compound  space group  method  result
ZrHfSi2  P21/m, No. 11  PET-OMat-S (machine-learned potential)  volume of the conventional unit cell 139.5 Å³; number of formula units Z 2
In3AuSn  Cm, No. 8  PBEsol  unit-cell volume 245.4 Å³; number of formula units Z 2